Task: estimate the PET-MAD-S 1.6 (machine-learned potential) result for Ir2N (space group P63/mmc).
Answer: volume of the unit cell 70.42 Å³, number of formula units Z 2 and volume per atom 11.74 Å³

Task: estimate the PET-OMat-S (machine-learned potential) result for Ni2PdSn (space group P63/mmc).
Answer: unit cell volume 118.4 Å³ and number of formula units Z 2

Task: estimate the PBEsol result for Ta2Mo4C3N3 (space group #156).
Answer: unit cell volume (Z = 1) 121.8 Å³

Q: What does PBEsol give for ZrOSe (space group I-4m2)?
A: The conventional cell volume (Z = 4) is 237.9 Å³.

Task: estimate the r2SCAN result for Pd4TlSb12 (space group #204).
Answer: unit cell volume (Z = 2) 873.8 Å³

Task: estimate the r2SCAN result for Sc2Rh5BeB2 (space group #127).
Answer: volume of the conventional unit cell 250.0 Å³, number of atoms in the cell 20 and volume per atom 12.50 Å³

Q: What does r2SCAN give for KCu3O4 (space group #65)?
A: The volume of the conventional unit cell is 233.4 Å³, the number of atoms in the cell is 16 and the volume per atom is 14.59 Å³.

Q: What does LDA give for InAl5As3Sb3 (space group #156)?
A: The conventional cell volume is 314.1 Å³, the number of formula units Z is 1 and the volume per atom is 26.17 Å³.

Task: estimate the r2SCAN result for SrScSbS (space group #129).
Answer: cell volume 211.1 Å³, number of atoms in the cell 8 and volume per atom 26.39 Å³

Task: estimate the PBEsol result for MnRu8Pt2Pd (space group #38) (remark: not the ground state).
Answer: unit cell volume (24 atoms) 325.6 Å³

Q: What does r2SCAN give for Hf14Ge3N12 (space group #187)?
A: The unit-cell volume is 374.1 Å³ and the number of atoms in the cell is 29.

Task: estimate the LDA result for FrYTe2 (space group #194).
Answer: conventional cell volume 297.2 Å³ and number of formula units Z 2

Q: What does PBEsol+D3(BJ)-ATM give for tantalum(V) oxide (Ta2O5) (space group #65)?
A: The unit cell volume (14 atoms) is 191.4 Å³.

Q: What does r2SCAN give for chalcopyrite ZnGeP2 (space group I-42d)?
A: The unit cell volume is 318.7 Å³, the number of atoms in the cell is 16 and the volume per atom is 19.92 Å³.

Task: estimate the r2SCAN result for tetragonal caesium bifluoride.
Answer: unit cell volume 292.3 Å³ and number of atoms in the cell 16

Task: estimate the SevenNet-l3i5 (machine-learned potential) result for Na2YInO4 (space group #10).
Answer: cell volume (8 atoms) 108.7 Å³

Task: estimate the PBEsol result for Y2ScAlO6 (space group #123).
Answer: volume of the conventional unit cell (10 atoms) 112.1 Å³ and volume per atom 11.21 Å³

Task: estimate the r2SCAN result for Nb4InC2P (space group P-6m2).
Answer: volume of the unit cell (8 atoms) 118.4 Å³ and volume per atom 14.80 Å³

Q: What does r2SCAN give for Mn4Fe2Zn (space group #139)?
A: The volume of the unit cell (Z = 2) is 187.0 Å³ and the volume per atom is 13.36 Å³.

Task: estimate the r2SCAN+rVV10 result for KI3Cl2 (space group #63).
Answer: unit cell volume (Z = 4) 921.4 Å³

Q: What does r2SCAN give for takedaite (tricalcium diborate)?
A: The volume of the conventional unit cell (hexagonal axes, 66 atoms) is 758.3 Å³.

Q: What does PET-OMat-S (machine-learned potential) give for HfCoAs (space group #62)?
A: The volume of the conventional unit cell (12 atoms) is 179.4 Å³.

Task: estimate the r2SCAN result for NbNi4Zn5 (space group #123).
Answer: volume of the unit cell (10 atoms) 124.3 Å³

Q: What does r2SCAN give for Li2HfVO4 (space group #2)?
A: The cell volume is 153.6 Å³ and the number of atoms in the cell is 16.

Task: estimate the r2SCAN result for ScRh36Sn23 (space group #146).
Answer: conventional cell volume (hexagonal axes, Z = 3) 3200 Å³

Task: estimate the rev-vdW-DF2 result for AlB5As6 (space group #38).
Answer: volume of the conventional unit cell (Z = 2) 471.8 Å³

Q: What does r2SCAN give for MgGeS2 (space group #123)?
A: The unit cell volume is 74.34 Å³ and the number of formula units Z is 1.

Q: What does r2SCAN give for InGaAlSb3 (space group P3m1)?
A: The unit-cell volume is 187.0 Å³ and the number of formula units Z is 1.

Task: estimate the r2SCAN result for Th7Hf3O20 (space group #1).
Answer: conventional cell volume 420.0 Å³ and number of atoms in the cell 30

Task: estimate the PBEsol result for MgCdPt4Ga2 (space group #65).
Answer: unit cell volume 243.7 Å³ and number of atoms in the cell 16

Task: estimate the r2SCAN result for Y2Au2Zn15 (space group #166).
Answer: volume of the unit cell (hexagonal axes) 902.3 Å³, number of formula units Z 3 and volume per atom 15.83 Å³

Q: What does r2SCAN give for PtIn2 (space group Fm-3m)?
A: The unit cell volume is 262.7 Å³ and the number of atoms in the cell is 12.